{"formula": "Pb₆Se₅", "sg": "C2/m, monoclinic", "xc": "PBEsol", "cell volume (22 atoms) [Å³]": 645.2}
{"formula": "GaAl3P3As", "sg": "Pmm2", "xc": "BEEF-vdW", "conventional cell volume [Å³]": 172.6, "number of atoms in the cell": 8}
{"formula": "CaMn5P3", "sg": "Cmcm", "xc": "r2SCAN", "volume of the conventional unit cell [Å³]": 549.4, "number of atoms in the cell": 36}
{"formula": "Ti₄N", "sg": "Cmmm, orthorhombic", "xc": "r2SCAN+rVV10+SOC", "unit cell volume (Z = 2) [Å³]": 144.8}
{"formula": "NaLaTi₂Se₆", "sg": "Amm2, orthorhombic", "xc": "MACE-MPA-0 (machine-learned potential)", "cell volume V (20 atoms) [Å³]": 509.8}
{"formula": "potassium blue bronze (K₃Mo₁₀O₃₀)", "xc": "revPBE+D3", "cell volume V (86 atoms) [Å³]": 1242}
{"formula": "ZrRuC", "sg": "P6̄2m, hexagonal", "xc": "PET-OMAD-S (machine-learned potential)", "unit cell volume (Z = 3) [Å³]": 111.4}
{"formula": "MgCd3Te4", "sg": "Amm2", "xc": "WC", "unit cell volume [Å³]": 548.6, "number of atoms in the cell": 16, "volume per atom [Å³]": 34.29}
{"formula": "GdP", "sg": "Fm-3m", "xc": "PBE", "unit cell volume [Å³]": 188.4, "number of formula units Z": 4}
{"formula": "SrAuZn3", "sg": "Fmm2", "xc": "HSE12+SOC", "unit-cell volume (20 atoms) [Å³]": 426.9}
{"formula": "KInS₂", "sg": "C2/c, monoclinic", "xc": "r2SCAN+D3", "cell volume V [Å³]": 1773, "number of atoms in the cell": 64, "volume per atom [Å³]": 27.70}
{"formula": "CrSiTe3", "sg": "R-3", "xc": "rev-vdW-DF2", "cell volume (hexagonal axes) [Å³]": 820.5, "number of atoms in the cell": 30, "volume per atom [Å³]": 27.35}
{"formula": "Ni₃AuCu₂Sn₂", "sg": "Pm, monoclinic", "xc": "PBEsol", "unit cell volume [Å³]": 110.8, "number of formula units Z": 1}
{"formula": "Sc₂Al", "sg": "P6₃/mmc, hexagonal", "xc": "r2SCANh", "unit cell volume [Å³]": 127.7, "number of formula units Z": 2, "volume per atom [Å³]": 21.29}
{"formula": "CsTi₃Bi₅", "sg": "P6/mmm, hexagonal", "xc": "RPBE", "unit cell volume [Å³]": 314.3, "number of atoms in the cell": 9, "volume per atom [Å³]": 34.92}
{"formula": "Ti4CoAu", "sg": "P4/mmm", "xc": "r2SCAN", "unit cell volume [Å³]": 94.15, "number of formula units Z": 1}
{"formula": "Y₃Al₃Cr₂O₁₂", "sg": "Ia3̄d, cubic", "xc": "r2SCAN+U", "unit-cell volume (160 atoms) [Å³]": 1789}
{"formula": "TaWGe₄", "sg": "Cmmm, orthorhombic", "xc": "MACE-MPA-0 (machine-learned potential)", "volume of the conventional unit cell (12 atoms) [Å³]": 190.8}
{"formula": "CZGSe (Cu₂ZnGeSe₄)", "sg": "Fmm2, orthorhombic", "xc": "r2SCAN", "cell volume V (Z = 4) [Å³]": 697.0}
{"formula": "Al₅PAs₄", "sg": "Imm2, orthorhombic", "xc": "GFN1-xTB (tight binding)", "volume of the unit cell [Å³]": 431.5, "number of formula units Z": 2}
{"formula": "Cu2InAlO4", "sg": "P-3m1", "xc": "r2SCAN", "unit cell volume [Å³]": 94.26, "number of formula units Z": 1, "volume per atom [Å³]": 11.78}
{"formula": "Sr2Sn", "sg": "Fm-3m", "xc": "SCAN", "unit-cell volume [Å³]": 509.4, "number of formula units Z": 4}
{"formula": "KGaUBr₆", "sg": "P3̄1c, trigonal", "xc": "r2SCAN+U", "unit-cell volume [Å³]": 697.3, "number of atoms in the cell": 18}
{"formula": "WO₂(SO₄)", "sg": "Pc, monoclinic", "xc": "r2SCAN+D4", "conventional cell volume [Å³]": 233.0, "number of atoms in the cell": 16, "volume per atom [Å³]": 14.56}
{"formula": "titanium (Ti)", "sg": "P6/mmm, hexagonal", "xc": "SCAN", "conventional cell volume [Å³]": 50.72, "number of atoms in the cell": 3, "volume per atom [Å³]": 16.91}
{"formula": "Pd₂Ni₂GeSi₃", "sg": "Pm, monoclinic", "xc": "r2SCAN", "cell volume [Å³]": 110.2, "number of formula units Z": 1}
{"formula": "CdSiN₂", "sg": "I4̄2d, tetragonal", "xc": "r2SCAN", "volume of the unit cell [Å³]": 189.1, "number of atoms in the cell": 16}
{"formula": "Ba3MgO4", "sg": "Pm-3m", "xc": "r2SCAN+D4", "volume of the conventional unit cell [Å³]": 152.3, "number of atoms in the cell": 8}
{"formula": "silver indium diselenide (AgInSe₂)", "sg": "R3̄m, rhombohedral", "xc": "HISS", "unit cell volume (hexagonal axes) [Å³]": 270.5, "number of atoms in the cell": 12}
{"formula": "PRhF6", "sg": "R-3", "xc": "WC", "cell volume (hexagonal axes, 24 atoms) [Å³]": 311.9, "volume per atom [Å³]": 12.99}
{"formula": "Ta₂GaC MAX phase", "xc": "PET-OMat-S (machine-learned potential)", "cell volume V [Å³]": 115.7, "number of formula units Z": 2}
{"formula": "BaSrMgSb2", "sg": "Cmc21", "xc": "HSE06", "conventional cell volume [Å³]": 717.8, "number of formula units Z": 4, "volume per atom [Å³]": 35.89}